* Rh2UO6 (space group P42/mnm): r²SCAN magnetic moment 0.00 μB/formula unit
* Sr2SiSe4 (space group P21): GGA-PBE magnetic moment per formula unit 0.00 μB
* tetragonal CsO2: revPBE+D3 magnetic moment 1.00 μB/formula unit
* ScCoB4 (space group Cmmm): r²SCAN magnetic moment 0.00 μB per formula unit